{"compound": "Ir₅GaAl₄", "space_group": "P4/mmm", "method": "r2SCAN", "plasma frequency [eV]": 3.92, "rms Fermi velocity [×10⁵ m/s]": 6.33, "resistivity times mean free path [×10⁻¹⁶ Ω m²]": 24.8, "lowest plasma frequency [eV]": 3.83, "highest plasma frequency [eV]": 4.09, "resistivity times mean free path along best axis [×10⁻¹⁶ Ω m²]": 24.7}
{"compound": "Sc₈Cu₂Ag", "space_group": "C2/m", "method": "r2SCAN", "plasma frequency [eV]": 1.77, "rms Fermi velocity [×10⁵ m/s]": 2.06, "resistivity times mean free path [×10⁻¹⁶ Ω m²]": 37.1, "lowest plasma frequency [eV]": 0.81, "highest plasma frequency [eV]": 2.67, "resistivity times mean free path along best axis [×10⁻¹⁶ Ω m²]": 19.0}
{"compound": "Ni2PtAl", "space_group": "I-4m2", "method": "r2SCAN", "plasma frequency [eV]": 5.23, "rms Fermi velocity [×10⁵ m/s]": 3.18, "resistivity times mean free path [×10⁻¹⁶ Ω m²]": 9.12, "lowest plasma frequency [eV]": 4.62, "highest plasma frequency [eV]": 6.28, "resistivity times mean free path along best axis [×10⁻¹⁶ Ω m²]": 7.46}
{"compound": "La₃Cu₂In₄", "space_group": "C2/m", "method": "r2SCAN", "plasma frequency [eV]": 2.27, "rms Fermi velocity [×10⁵ m/s]": 2.78, "resistivity times mean free path [×10⁻¹⁶ Ω m²]": 29.6, "lowest plasma frequency [eV]": 2.10, "highest plasma frequency [eV]": 2.53, "resistivity times mean free path along best axis [×10⁻¹⁶ Ω m²]": 22.9}
{"compound": "MgAg₄Al₃", "space_group": "C2/m", "method": "r2SCAN", "plasma frequency [eV]": 5.75, "rms Fermi velocity [×10⁵ m/s]": 11.3, "resistivity times mean free path [×10⁻¹⁶ Ω m²]": 17.4, "lowest plasma frequency [eV]": 4.66, "highest plasma frequency [eV]": 6.46, "resistivity times mean free path along best axis [×10⁻¹⁶ Ω m²]": 14.3}
{"compound": "LaCu2Sb2", "space_group": "Cmcm", "method": "r2SCAN", "plasma frequency [eV]": 4.00, "rms Fermi velocity [×10⁵ m/s]": 7.43, "resistivity times mean free path [×10⁻¹⁶ Ω m²]": 25.5, "lowest plasma frequency [eV]": 1.35, "highest plasma frequency [eV]": 4.92, "resistivity times mean free path along best axis [×10⁻¹⁶ Ω m²]": 17.8}
{"compound": "Mo₄Ga₂₀Te", "space_group": "I4/m", "method": "r2SCAN", "plasma frequency [eV]": 3.14, "rms Fermi velocity [×10⁵ m/s]": 4.74, "resistivity times mean free path [×10⁻¹⁶ Ω m²]": 26.3, "lowest plasma frequency [eV]": 2.19, "highest plasma frequency [eV]": 4.46, "resistivity times mean free path along best axis [×10⁻¹⁶ Ω m²]": 15.2}
{"compound": "Mg5Ni4Cu", "space_group": "P4/mmm", "method": "r2SCAN", "plasma frequency [eV]": 4.98, "rms Fermi velocity [×10⁵ m/s]": 6.05, "resistivity times mean free path [×10⁻¹⁶ Ω m²]": 12.8, "lowest plasma frequency [eV]": 4.61, "highest plasma frequency [eV]": 5.16, "resistivity times mean free path along best axis [×10⁻¹⁶ Ω m²]": 11.5}
{"compound": "Pt₂Cu₂ZnGa₂", "space_group": "C2/m", "method": "r2SCAN", "plasma frequency [eV]": 6.28, "rms Fermi velocity [×10⁵ m/s]": 10.0, "resistivity times mean free path [×10⁻¹⁶ Ω m²]": 13.2, "lowest plasma frequency [eV]": 4.57, "highest plasma frequency [eV]": 7.83, "resistivity times mean free path along best axis [×10⁻¹⁶ Ω m²]": 8.75}
{"compound": "EuMnNH2", "space_group": "P4/mmm", "method": "r2SCAN", "plasma frequency [eV]": 1.96, "rms Fermi velocity [×10⁵ m/s]": 1.77, "resistivity times mean free path [×10⁻¹⁶ Ω m²]": 26.8, "lowest plasma frequency [eV]": 0.73, "highest plasma frequency [eV]": 2.35, "resistivity times mean free path along best axis [×10⁻¹⁶ Ω m²]": 19.0}
{"compound": "Ba₃Pd₂Cu", "space_group": "Pnma", "method": "r2SCAN", "plasma frequency [eV]": 1.78, "rms Fermi velocity [×10⁵ m/s]": 2.40, "resistivity times mean free path [×10⁻¹⁶ Ω m²]": 39.9, "lowest plasma frequency [eV]": 1.69, "highest plasma frequency [eV]": 1.83, "resistivity times mean free path along best axis [×10⁻¹⁶ Ω m²]": 37.5}
{"compound": "Ba₃(CN₂)₂", "space_group": "Immm", "method": "r2SCAN", "plasma frequency [eV]": 1.40, "rms Fermi velocity [×10⁵ m/s]": 3.58, "resistivity times mean free path [×10⁻¹⁶ Ω m²]": 96.6, "lowest plasma frequency [eV]": 0.99, "highest plasma frequency [eV]": 1.57, "resistivity times mean free path along best axis [×10⁻¹⁶ Ω m²]": 75.4}